Crystal	Space group	Theory	Result
orthorhombic KPF6	Immm	r²SCAN	cell volume 221.9 Å³; number of formula units Z 2
tetragonal Mn2Au10AlIn	I4/mmm	r²SCAN	cell volume 516.9 Å³; number of formula units Z 2
orthorhombic Zn2Cd2SSe2Te	Amm2	r²SCAN	cell volume 420.3 Å³; number of atoms in the cell 16; volume per atom 26.27 Å³
cubic UPt3	Pm-3m	r²SCAN	cell volume (Z = 1) 71.56 Å³
cubic FeWO4	F-43m	PBE	cell volume 632.9 Å³; number of atoms in the cell 24
monoclinic C7H3F2Bi	P21/m	r2SCAN+D3(BJ)	cell volume 347.1 Å³; number of formula units Z 2
rhombohedral Sc4As3Te	R-3m	PBEsol	cell volume (hexagonal axes, Z = 6) 1002 Å³
Ag3In	P-3m1	r²SCAN	cell volume 75.70 Å³; number of atoms in the cell 4; volume per atom 18.93 Å³
rhombohedral CaY2HfO6	R3	r²SCAN	cell volume (hexagonal axes) 415.5 Å³; number of atoms in the cell 30
monoclinic AgRhTe4	P2/m	r²SCAN	cell volume 162.7 Å³; number of atoms in the cell 6; volume per atom 27.12 Å³
Na2Fe3O6	P-1	r²SCAN	cell volume 126.6 Å³; number of formula units Z 1
ScSI	Pmmn	r2SCAN+rVV10	cell volume 176.8 Å³; number of formula units Z 2
hexagonal InSn5Ta2S4	P-6m2	r2SCAN+rVV10	cell volume (Z = 1) 273.4 Å³
triclinic Ca3MgNb2N6	P1	r²SCAN	cell volume (Z = 1) 178.5 Å³
orthorhombic YCo2B6	Pmma	PBE	cell volume (18 atoms) 161.5 Å³
Mg4Cu2Zn	R-3m	r2SCAN+D3(BJ)-ATM	cell volume (hexagonal axes, 21 atoms) 360.3 Å³; volume per atom 17.16 Å³
Au3TlTiS4	P-43m	r²SCAN	cell volume (Z = 1) 224.0 Å³; volume per atom 24.89 Å³
tetragonal SrZrO3	-	MS-B86bl	cell volume (20 atoms) 285.0 Å³
cubic CdO	Fm-3m	HSE06	cell volume (8 atoms) 104.2 Å³; volume per atom 13.03 Å³
Ta3PtSi4	Pm	r²SCAN	cell volume 122.0 Å³; number of atoms in the cell 8
cubic TiO	F-43m	MACE-MPA-0 (machine-learned potential)	cell volume (Z = 4) 94.22 Å³
orthorhombic ZrTaNb	Imma	r²SCAN	cell volume (12 atoms) 242.0 Å³; volume per atom 20.17 Å³
W2Mo3	C2/m	EAM (force field)	cell volume 158.2 Å³; number of formula units Z 2
Hf2Ir2Sn	P3m1	PBE	cell volume (10 atoms) 200.0 Å³